Calculations on trigonal ZnMgPI (space group P3m1) with PBEsol yield a unit cell volume (Z = 1) of 111.2 Å³.
Calculations on orthorhombic TaTiO$_{4}$ (space group Pnc2) with PET-OMat-S (machine-learned potential) yield a unit cell volume (Z = 2) of 136.4 Å³ and a volume per atom of 11.37 Å³.
Calculations on tetragonal PdPtFe$_{2}$Ge$_{2}$ (space group P4mm) with PBEsol yield a unit cell volume of 81.85 Å³ and a number of atoms in the cell of 6.
With r²SCAN, we obtain for orthorhombic SnAg$_{3}$Ba (space group Fmm2) a unit cell volume of 522.7 Å³ and a number of formula units Z of 4.